Simulation summary

- CsRb4KSb2 (P-6m2): HSE06 theoretical direct gap Eg^dir 0.75 eV, theoretical E_gap with SO coupling 0.38 eV, theoretical lowest direct bandgap including spin-orbit interaction 0.66 eV
- NbTi3Zn (C2/m, monoclinic): r²SCAN total magnetic moment per atom 0.00 Bohr magnetons per atom